First-principles data

Crystal & Space group & Method & Result \\
\hline
HfZrSiCl2 & P3m1 & r2SCAN+rVV10 & cell volume V 108.4 Å³; number of formula units Z 1 \\
RbSbO$_2$ & C2/c, #15 & r²SCAN & cell volume V 337.4 Å³; number of formula units Z 4; volume per atom 21.09 Å³ \\
V2Co3NiSi6 & R3m & GGA-PBEsol & cell volume V (hexagonal axes) 464.8 Å³; number of formula units Z 3 \\
HfCrSi & Pnma, #62 & GGA-PBEsol & cell volume V (Z = 4) 176.9 Å³; volume per atom 14.74 Å³ \\
Rh$_2$BiPS$_2$ & P2$_1$, #4 & GGA-PBEsol & cell volume V 205.1 Å³; number of atoms in the cell 12 \\
BaTiPb$_2$O$_6$ & P4mm, #99 & HSE & cell volume V (10 atoms) 147.1 Å³ \\
KNaVF$_6$ & F$\bar{4}$3m, #216 & GGA-PBE & cell volume V (Z = 4) 591.0 Å³; volume per atom 16.42 Å³ \\
Cu2SO4 & Fddd & r²SCAN & cell volume V 703.9 Å³; number of formula units Z 8; volume per atom 12.57 Å³ \\
KSn$_6$Ge$_{24}$MoTe$_{32}$ & R3m, #160 & r2SCAN+rVV10 & cell volume V (hexagonal axes) 5487 Å³; number of formula units Z 3 \\
In4Se3S & P3m1 & PBE+D3(BJ) & cell volume V 225.8 Å³; number of formula units Z 1 \\
Ga4P3Sb & I-42m & r²SCAN & cell volume V 354.0 Å³; number of atoms in the cell 16 \\
LuCo4Ga & F-43m & GGA-PBEsol & cell volume V 308.0 Å³; number of atoms in the cell 24 \\
wurtzite BSb & - & HSE & cell volume V (Z = 2) 71.16 Å³ \\
Al$_2$ZrO$_5$ & Cmcm, #63 & r²SCAN & cell volume V 356.4 Å³; number of formula units Z 4 \\
BaTiP$_2$O$_8$ & P$\bar{3}$, #147 & DFT-LDA & cell volume V (Z = 1) 154.8 Å³; volume per atom 12.90 Å³ \\
CoTa$_2$ & Fm$\bar{3}$m, #225 & GGA-PBEsol & cell volume V (Z = 4) 203.1 Å³ \\
Ga$_4$Bi$_3$N & Pm$\bar{3}$m, #221 & r²SCAN & cell volume V 184.3 Å³; number of formula units Z 1 \\
BaCaBiTaO6 & R3 & GGA-PBEsol & cell volume V (hexagonal axes, Z = 3) 444.5 Å³ \\
Ni$_4$Ag$_3$In$_3$ & P2/m, #10 & GGA-PBE & cell volume V (10 atoms) 173.5 Å³ \\
NiPdGe$_2$ & Pmc2$_1$, #26 & r²SCAN & cell volume V (8 atoms) 117.6 Å³; volume per atom 14.70 Å³ \\
NaSi3BO8 & P-1 & RPBE & cell volume V (26 atoms) 319.3 Å³; volume per atom 12.28 Å³ \\
Hf$_2$C & P$\bar{3}$1m, #162 & SG4 & cell volume V 142.2 Å³; number of formula units Z 3 \\
Ti$_2$CuNi$_3$Al$_2$ & P$\bar{4}$m2, #115 & DFT-LDA & cell volume V (8 atoms) 97.81 Å³ \\
Ti$_7$Ta$_2$ & P$\bar{6}$2m, #189 & r²SCAN & cell volume V (9 atoms) 156.3 Å³; volume per atom 17.37 Å³ \\